Simulation summary

1. monoclinic Se (elemental selenium) in C2/c: LDA (VWN) calculated energy gap 0.0 eV; vs measured: Se (hexagonal tellurium structure): band gap 1.8 eV (298 K)
2. monoclinic Na3BO3 (trisodium orthoborate) in P21/c: DD-RSH-CAM calculated energy gap 7.9 eV
3. monoclinic lithium cadmium iodide (LiCdI3) in C2/m, uniaxially strained by +1.6% along [100]: HSE06+D3 calculated energy gap 3.6 eV
4. orthorhombic lithium barium europium oxide (LiBaEuO3) in Cmcm: r2SCAN calculated energy gap 0.4 eV
5. tetragonal Ga2ZnP4H4 in I-4: HSEsol calculated energy gap 2.8 eV
6. V2CoIr2CuAl2 in P-4m2: r2SCAN calculated energy gap 0.0 eV
7. Y(SeO3)Br in Pnma: HSE06 calculated energy gap 5.5 eV
8. orthorhombic scandium bismuth antimonide (Sc3BiSb2) in Immm: HSE06 calculated energy gap 0.0 eV
9. hexagonal yttrium cobalt aluminum boride (Y2Co6Al3B) in P-6m2, uniaxially strained by -2% along [0001]: PBEsol calculated energy gap 0.0 eV
10. tetragonal tin germanide (SnGe2) in I-4m2: LDA calculated energy gap 0.0 eV
11. Ba3Sr2Ti5O15 in C2/m: LAK calculated energy gap 2.3 eV; vs measured: Ba0.6Sr0.4TiO3 (alloy, Pm-3m): optical gap 3.1 eV (ceramic, UV-vis absorption)
12. Ba3CdTa2O9 in P-3m1: GW (G₀W₀@r2SCAN) calculated energy gap 5.6 eV
13. Cs2SrZnCl6 in Fm-3m: r2SCAN+rVV10 calculated energy gap 5.0 eV
14. orthorhombic Cu2S (dicopper sulfide) in Pbcn: HSE06 calculated energy gap 1.0 eV; vs measured: Cu2S (chalcocite, orthorhombic): band gap 1.2 eV (direct)
15. tetragonal CsBr2F in P4/mmm: HSE06 calculated energy gap 3.1 eV
16. rhombohedral scandium gallium aluminum phosphide (Sc3GaAl3P7) in R3m: PBEsol calculated energy gap 1.1 eV
17. tetragonal CsHBr2 in I4/mcm, constrained to the TlHBr2 lattice: rSCAN calculated energy gap 5.6 eV
18. tetragonal vanadium niobium oxide (VNbO5) in P4/nmm, uniaxially strained by +1.5% along [100]: MN12-SX calculated energy gap 3.0 eV
19. monoclinic InRb2CsBr3Cl in Pm, +1.6% isotropic strain within the (001) plane: LDA calculated energy gap 3.1 eV
20. tetragonal cobalt aluminum selenide (CoAl2Se4) in P-42c: r2SCAN+rVV10 calculated energy gap 1.3 eV
21. trigonal magnesium zinc sulfide (MgZn2S3) in P31m: HSE06 calculated energy gap 3.6 eV
22. tetragonal ZnBaAsF in P4/nmm: DD-r2SCANH with spin-orbit coupling calculated energy gap 1.2 eV
23. Ba4TiAs4 in P-43n: HSE06 calculated energy gap 1.6 eV
24. Pd (palladium), (311)-oriented surface, film thickness 3.5 Å: PBEsol+DMFT calculated energy gap 0.0 eV; vs measured: bulk Pd (Fm-3m): band gap 0 eV (a metal, no gap)